DFT results

| Formula | Space group | Functional | Result |
|---|---|---|---|
| Ba<sub>2</sub>LaZrO<sub>6</sub> (barium lanthanum zirconium oxide) | C2/m, monoclinic | GGA-PBEsol | conventional cell volume (20 atoms) 328.0 Å³ |
| Sr<sub>4</sub>NbVO<sub>8</sub> (strontium niobium vanadium oxide) | Cmmm, orthorhombic | r2SCAN+U | conventional cell volume (Z = 2) 393.4 Å³ |
| In<sub>2</sub>ZrN<sub>2</sub>S<sub>2</sub> | P-6m2, hexagonal | GGA-PBE | conventional cell volume (Z = 1) 127.4 Å³ |
| defect chalcopyrite zinc aluminum selenide | - | HSE | conventional cell volume 341.2 Å³; number of formula units Z 2 |
| Ag<sub>4</sub>Au<sub>4</sub>Te (silver gold telluride) | I4/mmm, tetragonal | r²SCAN | conventional cell volume 333.7 Å³; number of formula units Z 2 |
| SnAu<sub>2</sub>InSb<sub>2</sub> (tin gold indium antimonide) | P-4m2, tetragonal | r2SCAN-L | conventional cell volume 157.8 Å³; number of formula units Z 1 |
| nickel (Ni) | I4/mmm, tetragonal | SevenNet-l3i5 (machine-learned potential) | conventional cell volume (2 atoms) 21.66 Å³ |
| nickel monosilicide (NiSi) | Pmmn, orthorhombic | r²SCAN | conventional cell volume (4 atoms) 44.85 Å³ |
| maricite-type AgMnVO<sub>4</sub> | - | r2SCAN+U | conventional cell volume 350.3 Å³; number of atoms in the cell 28 |
| η-Nb<sub>4</sub>Ni<sub>2</sub>C | - | GGA-PBE | conventional cell volume (Z = 16) 1615 Å³ |
| caesium aluminium molybdate (CsAlMo<sub>2</sub>O<sub>8</sub>) | P-3m1, trigonal | HSE | conventional cell volume (12 atoms) 223.8 Å³ |
| caesium uranate (Cs<sub>2</sub>UO<sub>4</sub>) | I4/mmm, tetragonal | r2SCAN+U | conventional cell volume 290.9 Å³; number of formula units Z 2 |